Calculated properties

GGA-PBEsol predicts that Ta<sub>4</sub>B<sub>7</sub>P (space group No. 65) (close pair) (remark: doubtful) has an E<sub>int</sub> of the pair (< 0 for attraction) of -0.214 eV.
BEEF-vdW predicts that Sr4Pt2Cu6PbAs7 (space group Cm) (far pair) (remark: doubtful: it includes the strain energy of another functional's geometry) has an E<sub>int</sub> of the pair (< 0 for attraction) of -0.069 eV.